{"compound": "calcium lanthanum aluminum silicide (CaLaAl2Si2)", "space_group": "P-3m1, no. 164", "method": "DFT (r2SCAN)", "shear modulus μ [GPa]": 49.9, "Young's modulus of elasticity [GPa]": 120, "Poisson's ratio ν": 0.20, "D_calc [g/cm^3]": 3.51, "bulk modulus of elasticity [GPa]": 62.5, "universal anisotropy factor AU": 0.41}
{"compound": "B2 La1 O6 Rh1", "space_group": "R-3, no. 148", "method": "DFT (r2SCAN)", "shear modulus μ [GPa]": 46.6, "Young's modulus of elasticity [GPa]": 128, "Poisson's ratio ν": 0.37, "D_calc [g/cm^3]": 5.27, "bulk modulus of elasticity [GPa]": 157, "universal anisotropy factor AU": 3.2}
{"compound": "lanthanum rhodium platinum silicide (La2Rh3PtSi4)", "space_group": "P-4m2, no. 115", "method": "DFT (r2SCAN)", "shear modulus μ [GPa]": 55.0, "Young's modulus of elasticity [GPa]": 147, "Poisson's ratio ν": 0.34, "D_calc [g/cm^3]": 8.40, "bulk modulus of elasticity [GPa]": 153, "universal anisotropy factor AU": 0.68}
{"compound": "intermetallic HfNiGa", "space_group": "P-62m, no. 189", "method": "DFT (r2SCAN)", "shear modulus μ [GPa]": 92, "Young's modulus of elasticity [GPa]": 233}
{"compound": "titanium nickel sulfide (Ti6NiS2)", "space_group": "P-62m, no. 189", "method": "DFT (r2SCAN)", "shear modulus μ [GPa]": 90.0, "Young's modulus of elasticity [GPa]": 226, "Poisson's ratio ν": 0.26, "D_calc [g/cm^3]": 5.23, "bulk modulus of elasticity [GPa]": 156, "universal anisotropy factor AU": 0.01}
{"compound": "Bi2 Br1 Gd1 O4", "space_group": "P4/mmm, no. 123", "method": "DFT (r2SCAN)", "shear modulus μ [GPa]": 39.8, "Young's modulus of elasticity [GPa]": 101, "Poisson's ratio ν": 0.27, "D_calc [g/cm^3]": 8.43, "bulk modulus of elasticity [GPa]": 65.1, "universal anisotropy factor AU": 1.6}
{"compound": "intermetallic CoAl5", "space_group": "I4/mcm, no. 140", "method": "DFT (r2SCAN)", "shear modulus μ [GPa]": 57, "Young's modulus of elasticity [GPa]": 145}
{"compound": "calcium nickel cobalt oxide (CaNiCo2O6)", "space_group": "C2/m, no. 12", "method": "r2SCAN+rVV10", "shear modulus μ [GPa]": 75, "Young's modulus of elasticity [GPa]": 190}
{"compound": "skutterudite CeOs4As12", "method": "DFT (r2SCAN)", "shear modulus μ [GPa]": 97.9, "Young's modulus of elasticity [GPa]": 240, "Poisson's ratio ν": 0.22, "D_calc [g/cm^3]": 9.54, "bulk modulus of elasticity [GPa]": 145, "universal anisotropy factor AU": 0.06}
{"compound": "barium samarium titanium oxide (BaSm2Ti3O10)", "space_group": "Cmcm, no. 63", "method": "DFT (r2SCAN)", "shear modulus μ [GPa]": 70.3, "Young's modulus of elasticity [GPa]": 182, "Poisson's ratio ν": 0.29, "D_calc [g/cm^3]": 5.95, "bulk modulus of elasticity [GPa]": 142, "universal anisotropy factor AU": 0.70}
{"compound": "intermetallic Ti2CoPt", "space_group": "P2/m, no. 10", "method": "DFT (r2SCAN)", "shear modulus μ [GPa]": 61.9, "Young's modulus of elasticity [GPa]": 166, "Poisson's ratio ν": 0.34, "D_calc [g/cm^3]": 10.1, "bulk modulus of elasticity [GPa]": 168, "universal anisotropy factor AU": 0.30}
{"compound": "sodium copper iron fluoride (Na2CuFeF7)", "space_group": "Cc, no. 9", "method": "r2SCAN+U", "shear modulus μ [GPa]": 26.9, "Young's modulus of elasticity [GPa]": 70.0, "Poisson's ratio ν": 0.30, "D_calc [g/cm^3]": 3.60, "bulk modulus of elasticity [GPa]": 55.7, "universal anisotropy factor AU": 0.33}
{"compound": "barium zinc silicide (Ba2ZnSi2)", "space_group": "C2/m, no. 12", "method": "DFT (r2SCAN)", "shear modulus μ [GPa]": 24.9, "Young's modulus of elasticity [GPa]": 60.7, "Poisson's ratio ν": 0.22, "D_calc [g/cm^3]": 4.62, "bulk modulus of elasticity [GPa]": 36.0, "universal anisotropy factor AU": 0.49}
{"compound": "intermetallic La2ZnGa2", "space_group": "C2/m, no. 12", "method": "DFT (r2SCAN)", "shear modulus μ [GPa]": 29.9, "Young's modulus of elasticity [GPa]": 76.1, "Poisson's ratio ν": 0.28, "D_calc [g/cm^3]": 6.51, "bulk modulus of elasticity [GPa]": 56.0, "universal anisotropy factor AU": 1.4}
{"compound": "gallium sulfide (GaS2)", "space_group": "P-1, no. 2", "method": "DFT (r2SCAN)", "shear modulus μ [GPa]": 12, "Young's modulus of elasticity [GPa]": 29}
{"compound": "BaCu", "space_group": "P63/mmc", "method": "r2SCAN+rVV10", "shear modulus μ [GPa]": 8, "Young's modulus of elasticity [GPa]": 20}